DFT results

[DFT (r2SCAN)] V2FeNiLiO8 [P-1]: conventional cell volume (Z = 1) = 137.0 Å³
[DFT (PBEsol)] AlGa8Pd6 [R-3]: conventional cell volume (hexagonal axes) = 718.6 Å³, number of formula units Z = 3